According to LDA (VWN), a neutral Mo vacancy in MoPt7 in I4/mmm (40-atom cell) has a near-Fermi-level density of states (DOS, window half-width ≈ 0.4 eV) of 1.116 states/eV per atom.
At the DFT (PBEsol) level, ordered Ba0.5Ca0.5Pb2 in Pnma (biaxially strained by +3% in the (010) plane) shows a near-Fermi-level density of states (DOS, window half-width ≈ 0.4 eV) of 0.547 states/eV per atom and an average of the two in-plane principal stresses (tension taken as positive) of 1.647 GPa.
At the HSE06 hybrid DFT level, a neutral Se-site vacancy (5-fold site) in Ba3MgLa3Se8 in R-3m (30-atom supercell) shows a near-Fermi-level density of states (DOS, window half-width ≈ 0.4 eV) of 0.348 states/eV per atom.
At the r2SCAN+rVV10 level, HfZrNi2Si2Ge2 in Pmm2 (1 + 1 superlattice) shows a near-Fermi-level density of states (DOS, window half-width ≈ 0.4 eV) of 0.590 states/eV per atom.
According to WC, Zr2Ti2Cr3N7 in R3m has a near-Fermi-level density of states (DOS, window half-width ≈ 0.4 eV) of 0.414 states/eV per atom, a spin polarisation near the Fermi level of 11.18 % and a max. atomic spin moment m_s of 2.326 μB.
At the WC level, the neutral C self-interstitial in MgSc2CSb in P4/mmm (30-atom supercell) shows a near-Fermi-level density of states (DOS, window half-width ≈ 0.4 eV) of 0.382 states/eV per atom.
At the r2SCAN meta-GGA level, vanadium substituting for W in W3Ru in Pm-3n (1 out of 24) shows a near-Fermi-level density of states (DOS, window half-width ≈ 0.4 eV) of 0.906 states/eV per atom.
At the HSE06 hybrid DFT level, Si substituting for C in Mo2BC in Cmcm (1 out of 8) shows a near-Fermi-level density of states (DOS, window half-width ≈ 0.4 eV) of 0.286 states/eV per atom.
At the DFT-LDA level, LaZnHfAs3 in P21/m shows a near-Fermi-level density of states (DOS, window half-width ≈ 0.4 eV) of 0.157 states/eV per atom.
At the rVV10 level, ZrTeSeCl2 in Cm shows a near-Fermi-level density of states (DOS, window half-width ≈ 0.4 eV) of 0.142 states/eV per atom, a max. Γ phonon freq. (computed cell) of 270.6 cm^-1 and a ΔE_mix vs. C2/m ZrSe2Cl2 and C2/m ZrTe2Cl2 of -0.498 meV atom⁻¹.
At the DFT (PBEsol) level, ordered Ge0.5Si4.5C in Pmm2 (+1.6% [100] uniaxial strain) shows a near-Fermi-level density of states (DOS, window half-width ≈ 0.4 eV) of 0.069 states/eV per atom, an E(ε) − E(0) of 1.774 meV atom⁻¹ and a σ (uniaxial, tension positive) of 2.182 GPa.
According to r2SCAN+D3(BJ), TaW3S2Se6 in P-6m2 has a near-Fermi-level density of states (DOS, window half-width ≈ 0.4 eV) of 0.167 states/eV per atom.
According to LDA+SOC, Nb2WReSe8 in Pmm2 has a near-Fermi-level density of states (DOS, window half-width ≈ 0.4 eV) of 0.510 states/eV per atom and a max. atomic spin moment m_s of 0.000 μB.
At the r2SCAN+D3(BJ) level, P substituting for Te (site 2 of 2) in Y4SiSbTe2 in P2/m (25% P doping) shows a near-Fermi-level density of states (DOS, window half-width ≈ 0.4 eV) of 0.198 states/eV per atom.
According to r2SCAN+rVV10, Hf substituting for vanadium in L12 VCo3 (1 out of 8) has a near-Fermi-level density of states (DOS, window half-width ≈ 0.4 eV) of 0.827 states/eV per atom.
At the SG4 level, RhNiPt2Al4 in Imm2 shows a near-Fermi-level density of states (DOS, window half-width ≈ 0.4 eV) of 0.428 states/eV per atom.
According to DFT-LDA, Ru2CuAl6 in C2/c (-1.5% [010] uniaxial strain) has a near-Fermi-level density of states (DOS, window half-width ≈ 0.4 eV) of 0.469 states/eV per atom.
At the LDA+SOC level, Pd3Cd7 in Im-3m (remark: doubtful) shows a near-Fermi-level density of states (DOS, window half-width ≈ 0.4 eV) of 0.419 states/eV per atom.
At the r2SCAN+D3(BJ)-ATM level, In5Ga2Sn4 in C2/m shows a near-Fermi-level density of states (DOS, window half-width ≈ 0.4 eV) of 0.441 states/eV per atom.
According to DFT (PBEsol), W3Te4 in P63/m (+3% [1-100] uniaxial strain) has a near-Fermi-level density of states (DOS, window half-width ≈ 0.4 eV) of 0.585 states/eV per atom, an E(ε) − E(0) of 5.351 meV atom⁻¹ and a σ (uniaxial, tension positive) of 2.299 GPa.
According to r2SCAN meta-GGA, Ba2CuGa3Ge4 in P-4m2 has a near-Fermi-level density of states (DOS, window half-width ≈ 0.4 eV) of 0.289 states/eV per atom.
According to DFT-LDA, a neutral Ru vacancy (site 4 of 4) in Ru6CoCuAl8 in P4/mmm (32-atom cell) (remark: doubtful) has a near-Fermi-level density of states (DOS, window half-width ≈ 0.4 eV) of 0.567 states/eV per atom.
According to r2SCAN meta-GGA, Pb substituting for Au in B11 TiAu (1 out of 16) (remark: doubtful: the average over energy may be far from the value at the Fermi level itself, and can even change the other way) has a near-Fermi-level density of states (DOS, window half-width ≈ 0.4 eV) of 0.530 states/eV per atom.
At the rVV10 level, NbReMo2Se8 in Pmm2 shows a near-Fermi-level density of states (DOS, window half-width ≈ 0.4 eV) of 0.471 states/eV per atom, a Hill-averaged shear modulus G_H of 29.15 GPa, a modulus of elasticity (Hill average) of 72.99 GPa and a Poisson's ratio (Voigt–Reuss–Hill average) of 0.252.
According to r2SCAN meta-GGA, Hg substituting for Cu in LuFe4Cu3O12 in Im-3 (1 in 6) (remark: doubtful) has a near-Fermi-level density of states (DOS, window half-width ≈ 0.4 eV) of 0.227 states/eV per atom, a spin polarisation near the Fermi level of 27.29 %, a total spin moment m_s of the cell of 28.9 μB and a max. atomic spin moment m_s of 3.480 μB.
At the HSE06 hybrid DFT level, Ge substituting for In in InBi in P4/nmm (1 out of 16) shows a near-Fermi-level density of states (DOS, window half-width ≈ 0.4 eV) of 0.288 states/eV per atom.
At the GFN1-xTB (tight binding) level, Sn substituting for As in Nb3AsSe3 in P63/m (1 out of 4) shows a near-Fermi-level density of states (DOS, window half-width ≈ 0.4 eV) of 1.401 states/eV per atom.
At the SOGGA11 level, Sb substituting for Ta in Ta2Pt3S2Se8 in P-1 (1 out of 4) shows a near-Fermi-level density of states (DOS, window half-width ≈ 0.4 eV) of 0.222 states/eV per atom.
At the DFT (PBEsol) level, PdAg5 in P2/m shows a near-Fermi-level density of states (DOS, window half-width ≈ 0.4 eV) of 0.271 states/eV per atom.
At the r2SCAN+rVV10 level, Ti3CN2 in Cmcm shows a near-Fermi-level density of states (DOS, window half-width ≈ 0.4 eV) of 0.343 states/eV per atom.
At the r2SCAN+SOC level, Ba2SnBi2 in P4/mbm shows a near-Fermi-level density of states (DOS, window half-width ≈ 0.4 eV) of 0.451 states/eV per atom.
At the OFR2 level, Pt5Pd in P2/m shows a near-Fermi-level density of states (DOS, window half-width ≈ 0.4 eV) of 1.505 states/eV per atom.